Simulation summary

HSE06 predicts that tetragonal NiFeNa2As2 (P-4m2, #115) has a calculated VBM–CBM gap of 0.06 eV. HSE06 gives tetragonal Hg4S3Te (P-4m2, #115) a calculated VBM–CBM gap of 0.00 eV.